DFT results

We ran r²SCAN on Ga$_{2}$AgPt$_{2}$ [P4/mbm] and found that its DOS at the Fermi level (SOC included) is 0.21 per eV per atom.
When Bi$_{2}$Au$_{2}$PdSb$_{2}$ [C2/m] is calculated with r2SCAN+rVV10, the DOS at the Fermi level (SOC included) is 0.42 per eV per atom.
When HfPtCu4 [F-43m] is calculated with r²SCAN, the DOS at the Fermi level (SOC included) is 0.28 per eV per atom and the cohesive energy with SOC is 4.88 eV/atom.
When Pt2PdSi [Cmcm] is calculated with r²SCAN, the DOS at the Fermi level (SOC included) is 0.42 per eV per atom.
We ran r²SCAN on SnPd$_{2}$Ti$_{2}$ [R$\bar{3}$m] and found that its DOS at the Fermi level (SOC included) is 0.47 per eV per atom.
When MnSn2Te4 [C2/m] is calculated with r2SCAN+rVV10, the DOS at the Fermi level (SOC included) is 0.34 per eV per atom.
We ran r²SCAN on Pt$_{2}$Co$_{2}$V [Cmcm] and found that its DOS at the Fermi level (SOC included) is 0.64 per eV per atom and its cohesive energy with SOC is 5.14 eV/atom.
We ran r²SCAN on In$_{3}$AuCa [I4mm] and found that its DOS at the Fermi level (SOC included) is 0.29 per eV per atom.